DFT results

GdNi₂B₂ (space group C2/c) / DFT-r2SCAN / cell volume V (20 atoms) 244.0 Å³
beta1-Ni₃Si / DFT-r2SCAN / cell volume V 41.59 Å³ / number of atoms in the cell 4